{"formula": "tetragonal B4 Nd1 Ru4", "sg": "I41/acd", "xc": "DFT (r2SCAN)", "zz component of the Ru electric-field-gradient tensor in its principal axis system [×10²¹ V/m²]": -5.67, "asymmetry parameter η of the Ru EFG tensor": 0.82, "modulus of the ruthenium nuclear quadrupole coupling e²Qq/h [MHz]": 63.0, "highest ν_NQR(Ru) [MHz]": 17.2, "zz component of the B electric-field-gradient tensor in its principal axis system [×10²¹ V/m²]": 0.39, "asymmetry parameter η of the B EFG tensor": 0.74}
{"formula": "monoclinic B2 O6 Pb3", "sg": "C2/m", "xc": "r²SCAN+rVV10", "in-plane electron effective mass [m_0]": 0.51, "n-type DOS effective mass [m_0]": 1.5, "effective density of states in the conduction band at 300 K [cm^-3]": 4.7e+19, "energy difference between the first and second conduction bands [eV]": 0.46, "hole effective mass mh* [m_0]": 1.2, "effective mass of holes within the layers [m_0]": 2.3}
{"formula": "RaAuO2", "sg": "C2/m", "xc": "DFT (r2SCAN)", "electron effective mass [m_0]": 1.30}
{"formula": "monoclinic Be1 Bi2 O9 Ta2", "sg": "Cc", "xc": "hybrid DFT (HSE06)", "theoretical Eg (direct) [eV]": 4.18, "theoretical energy gap including spin-orbit interaction [eV]": 3.84}
{"formula": "MnPd7Te2", "sg": "I4/mmm", "xc": "DFT (r2SCAN)", "Mn 3d projected DOS at the Fermi level (states/eV per Mn atom)": 0.15, "Pd 4d projected DOS at the Fermi level (states/eV per Pd atom)": 0.42, "Te 5s projected DOS at the Fermi level (states/eV per Te atom)": 0.028, "Te 5p projected DOS at the Fermi level (states/eV per Te atom)": 0.74}
{"formula": "Ga5In3P8", "sg": "P3m1", "xc": "EV93", "direction-averaged hole mass mh (harmonic mean) [m_0]": 0.356}
{"formula": "rhombohedral Al2 Mn2 V3", "sg": "R-3m", "xc": "DFT (r2SCAN)", "zz component of the Mn electric-field-gradient tensor in its principal axis system [×10²¹ V/m²]": -2.12, "asymmetry parameter η of the Mn EFG tensor": 0.00, "modulus of the manganese nuclear quadrupole coupling e²Qq/h [MHz]": 16.9, "highest ν_NQR(Mn) [MHz]": 5.07, "zz component of the Al electric-field-gradient tensor in its principal axis system [×10²¹ V/m²]": 0.74, "asymmetry parameter η of the Al EFG tensor": 0.00}
{"formula": "U3Co3Sb4", "sg": "I-43d", "xc": "DFT (r2SCAN)", "zz component of the Co electric-field-gradient tensor in its principal axis system [×10²¹ V/m²]": -0.81, "asymmetry parameter η of the Co EFG tensor": 0.00, "modulus of the cobalt nuclear quadrupole coupling e²Qq/h [MHz]": 8.23, "highest ν_NQR(Co) [MHz]": 1.76, "zz component of the Sb electric-field-gradient tensor in its principal axis system [×10²¹ V/m²]": -7.36, "asymmetry parameter η of the Sb EFG tensor": 0.00}
{"formula": "tetragonal Co1 Ni3", "sg": "I4/mmm", "expt.": "Co1 Ni3 (Fm-3m): ordered moment = 1.9 μB (for Co, neutron diffraction)", "xc": "DFT (r2SCAN)", "Co local moment [μ_B]": 1.97}
{"formula": "Y3Ta on amorphous SiO2", "xc": "r²SCAN with HSE06 band edges", "remark": "a learned potential made the glass; doubtful", "hole Schottky barrier [eV]": 5.98}
{"formula": "2H-BaNiO3", "sg": "P63/mmc", "case": "C at the O position, in the growth that favours it most", "xc": "r²SCAN with HSE06 band edges", "remark": "further charges may be stable", "formation energy for EF in the middle of the band gap [eV]": 5.15}
{"formula": "monoclinic As6 La5 Sr1", "sg": "C2/m", "xc": "r²SCAN+rVV10", "σ_abs/V for a small spherical nanoparticle in water at λ = 400–700 nm [μm²/μm³]": 12, "σ_abs/V for a small spherical nanoparticle in water at λ = 700–1350 nm [μm²/μm³]": 8.0}
{"formula": "tetragonal Mn1 Rh4 Ru1", "sg": "P4/mmm", "xc": "DFT (r2SCAN)", "single-crystal elastic constant C11 [GPa]": 483, "single-crystal elastic constant C12 [GPa]": 90.0, "single-crystal elastic constant C13 [GPa]": 169, "single-crystal elastic constant C33 [GPa]": 369, "single-crystal elastic constant C44 [GPa]": 179, "single-crystal elastic constant C66 [GPa]": 113}
{"formula": "tetragonal B2 Co9 Si4", "sg": "I-42m", "xc": "DFT (r2SCAN)", "largest local moment [μ_B]": 0.85, "magnetisation μ0M [T]": 0.50, "magnitude of the spin polarisation of the Fermi-level density of states [%]": 17, "energy advantage of parallel spin alignment over the best alternative arrangement [meV per magnetic atom]": 44}
{"formula": "crystalline AlV on amorphous HfO2 with 4.5 O/nm² between them", "xc": "r²SCAN with HSE06 band edges", "remark": "a learned potential made the glass; doubtful", "hole Schottky barrier [eV]": 4.15}
{"formula": "hexagonal Au2 In1 Y1", "sg": "P63/mmc", "xc": "DFT (r2SCAN)", "mean Bader basin volume V_Bader of Y [Å^3]": 15.5, "mean Bader basin volume V_Bader of Au [Å^3]": 25.1, "mean Bader basin volume V_Bader of In [Å^3]": 21.1}